formula  symmetry  theory  remark  result
ordered AgGe0.5Si0.5Te2  Fmm2, no. 42  r²SCAN+rVV10 shifted to the HSE06 gap  -  computed absorption onset energy minus bandgap 0.77 eV; energy at which direct absorption first reaches 10 per micrometre 1.48 eV; ideal solar cell efficiency for a 0.5 μm thick absorber with direct absorption only 8.9 %
Ba2EuCl7  P21/c  r²SCAN+rVV10 shifted to the HSE06 gap  -  computed absorption onset energy minus bandgap 0.05 eV; energy at which direct absorption first reaches 10 per micrometre 2.01 eV; ideal solar cell efficiency for a 0.5 μm thick absorber with direct absorption only 22.5 %
TlAgHfS3  P21/m, no. 11  r²SCAN shifted to the HSE06 gap  -  computed absorption onset energy minus bandgap 0.37 eV; energy at which direct absorption first reaches 10 per micrometre 3.07 eV; direct optical absorption coefficient α at λ = 589 nm 0.045 per μm; ideal solar cell efficiency for a 0.5 μm thick absorber with direct absorption only 13.4 %
PrRuO3  Pnma  r²SCAN shifted to the HSE06 gap  4f levels left out  computed absorption onset energy minus bandgap 0.11 eV; energy at which direct absorption first reaches 10 per micrometre 1.91 eV; direct optical absorption coefficient α at λ = 589 nm 35 per μm; ideal solar cell efficiency for a 0.5 μm thick absorber with direct absorption only 25.7 %
La4PtO7  C2/m  r²SCAN shifted to the HSE06 gap  -  computed absorption onset energy minus bandgap 1.66 eV; energy at which direct absorption first reaches 10 per micrometre 4.19 eV; direct optical absorption coefficient α at λ = 589 nm 0.00 per μm; ideal solar cell efficiency for a 0.5 μm thick absorber with direct absorption only 1.6 %
Cs3Mo4O4(PO4)3  P1, no. 1  r²SCAN+U shifted to the HSE06 gap  -  computed absorption onset energy minus bandgap 0.17 eV; energy at which direct absorption first reaches 10 per micrometre 4.16 eV; direct optical absorption coefficient α at λ = 589 nm 0.60 per μm; ideal solar cell efficiency for a 0.5 μm thick absorber with direct absorption only 18.5 %
Tl3Y2BiSe6  C2/m, no. 12  r²SCAN+rVV10 shifted to the HSE06 gap  -  computed absorption onset energy minus bandgap 1.02 eV; energy at which direct absorption first reaches 10 per micrometre 2.55 eV; direct optical absorption coefficient α at λ = 589 nm 0.50 per μm; ideal solar cell efficiency for a 0.5 μm thick absorber with direct absorption only 8.9 %
MnScInSe3  P21/m, no. 11  r²SCAN+rVV10 shifted to the HSE06 gap  -  computed absorption onset energy minus bandgap 0.72 eV; energy at which direct absorption first reaches 10 per micrometre 2.47 eV; direct optical absorption coefficient α at λ = 589 nm 1.4 per μm; ideal solar cell efficiency for a 0.5 μm thick absorber with direct absorption only 12.8 %
Li3PuS4  P2/c, no. 13  r²SCAN shifted to the HSE06 gap  -  computed absorption onset energy minus bandgap 0.09 eV
NaFe2Mo3O12  P-1  r²SCAN+U shifted to the HSE06 gap  -  computed absorption onset energy minus bandgap 0.11 eV; energy at which direct absorption first reaches 10 per micrometre 3.84 eV; direct optical absorption coefficient α at λ = 589 nm 0.00 per μm; ideal solar cell efficiency for a 0.5 μm thick absorber with direct absorption only 13.3 %
Na2Cr2PuS6  C2/m, no. 12  r²SCAN shifted to the HSE06 gap  -  computed absorption onset energy minus bandgap 0.30 eV; direct optical absorption coefficient α at λ = 589 nm 0.00 per μm; ideal solar cell efficiency for a 0.5 μm thick absorber with direct absorption only 15.1 %
AgVP2Se6  P1, no. 1  r²SCAN+rVV10 shifted to the HSE06 gap  -  computed absorption onset energy minus bandgap 0.04 eV; energy at which direct absorption first reaches 10 per micrometre 2.83 eV; direct optical absorption coefficient α at λ = 589 nm 4.5 per μm; ideal solar cell efficiency for a 0.5 μm thick absorber with direct absorption only 29.7 %
Ba2NpSe2S2  I4/mmm  r²SCAN+rVV10 shifted to the HSE06 gap  -  computed absorption onset energy minus bandgap 0.03 eV; energy at which direct absorption first reaches 10 per micrometre 2.47 eV; direct optical absorption coefficient α at λ = 589 nm 0.00 per μm; ideal solar cell efficiency for a 0.5 μm thick absorber with direct absorption only 16.0 %
Rb2La2CeS6  C2/m, no. 12  r²SCAN+rVV10 shifted to the HSE06 gap  -  computed absorption onset energy minus bandgap 0.16 eV; energy at which direct absorption first reaches 10 per micrometre 2.90 eV; direct optical absorption coefficient α at λ = 589 nm 0.00 per μm; ideal solar cell efficiency for a 0.5 μm thick absorber with direct absorption only 8.7 %
CsNa2CrO4  I-42m, no. 121  r²SCAN+U shifted to the HSE06 gap  -  computed absorption onset energy minus bandgap 1.70 eV; energy at which direct absorption first reaches 10 per micrometre 4.27 eV; direct optical absorption coefficient α at λ = 589 nm 0.00 per μm; ideal solar cell efficiency for a 0.5 μm thick absorber with direct absorption only 0.7 %